Calculated properties

When Sr2SeBr2F (#72) is calculated with r2SCAN+rVV10, the ΔE_hull is 70 meV/atom, the crystal binding energy relative to isolated atoms is 4.39 eV atom⁻¹, the density of states at the Fermi level is 0.17 per eV per atom, the Sommerfeld parameter γ from the bare DOS at E_F is 2.46 mJ/(mol K²) and the mass per unit volume is 4.51 g/cm3. When BaIn2As2 (P63/mmc) is calculated with r2SCAN+rVV10, the ΔE_hull is 7 meV/atom, the crystal binding energy relative to isolated atoms is 3.53 eV atom⁻¹, the density of states at the Fermi level is 0.002 per eV per atom, the Sommerfeld parameter γ from the bare DOS at E_F is 0.020 mJ/(mol K²) and the mass per unit volume is 5.75 g/cm3. We ran r2SCAN+rVV10, harmonic on Zn2Mg9As4Te5 (#166) and found that its high-to-low edge ratio of the lowest-lying vibrational band gap at the r2SCAN level (1 if no gap opens) is 1, its DFT-r2SCAN zero point energy is 28.9 meV/atom and its harmonic vibrational entropy at 298 K from r2SCAN is 714 J/(mol K). When Al5Cu2Ce (#71) is calculated with DFT (r2SCAN), the ΔE_hull is 0.0 meV/atom, the crystal binding energy relative to isolated atoms is 4.11 eV atom⁻¹, the density of states at the Fermi level is 0.32 per eV per atom, the Sommerfeld parameter γ from the bare DOS at E_F is 6.00 mJ/(mol K²) and the mass per unit volume is 4.84 g/cm3. When GaI3O9 (#173) is calculated with DFT (r2SCAN), the C_v(50 K) is 55 J/(mol K), the C_v(100 K) is 121 J/(mol K), the C_v(200 K) is 203 J/(mol K), the C_v(298 K) is 247 J/(mol K), the C_v(600 K) is 298 J/(mol K) and the C_v(1000 K) is 315 J/(mol K). We ran r2SCAN+rVV10 on ordered Ba1.5Sr0.5Ni (#12) and found that its ΔE_hull is 49 meV/atom, its crystal binding energy relative to isolated atoms is 3.04 eV atom⁻¹, its density of states at the Fermi level is 0.66 per eV per atom, its Sommerfeld parameter γ from the bare DOS at E_F is 4.65 mJ/(mol K²) and its mass per unit volume is 4.10 g/cm3. When ZnHfSr2 (#51) is calculated with PET-MAD, harmonic, on a structure that the potential relaxed and DFT didn't, the upper-to-lower edge frequency ratio of the lowest phonon band gap (machine-learning potential, 1 if no gap) is 1, the E_ZP (ML potential) is 17.4 meV/atom and the vibrational entropy at 298 K by a learned potential is 189.2 J/(mol K). We ran DFT (r2SCAN) on SbO5As (#15) and found that its phonon entropy S_ph(50 K) is 7.7 J/(mol K), its phonon entropy S_ph(100 K) is 29.4 J/(mol K), its phonon entropy S_ph(200 K) is 79.8 J/(mol K), its phonon entropy S_ph(298 K) is 123.9 J/(mol K), its phonon entropy S_ph(600 K) is 222.6 J/(mol K) and its phonon entropy S_ph(1000 K) is 305.9 J/(mol K).